Simulation summary

C12H10ClIN2 (space group P-1, triclinic) | r2SCAN+rVV10 shifted to the HSE06 gap | refractive index n at 46° from [100] (λ = 589 nm) 1.82 | refractive index n at 45° from [100] (λ = 589 nm) 1.96 | RI at 589 nm (30° from the c axis) 2.36
Mn1 O8 Si2 Sr3 (space group P-3m1, trigonal) | r2SCAN+U shifted to the HSE06 gap | ordinary index no at 589 nm (E ⊥ c) 1.76 | RI at 589 nm (along c) 1.80
Cs2 Gd2 S1 Se3 (space group P3m1, trigonal) | r2SCAN+rVV10 shifted to the HSE06 gap | ordinary index no at 589 nm (E ⊥ c) 2.46 | RI at 589 nm (along c) 2.36
Cl8 Fe2 Pd1 Tl1 (space group C2/m, monoclinic) | r2SCAN+U+rVV10 shifted to the HSE06 gap | refractive index for 589 nm light polarised parallel to the b-axis 0.26 | RI at 589 nm (28° from the c axis) 2.12 | refractive index n at 50° from [100] (λ = 589 nm) 2.34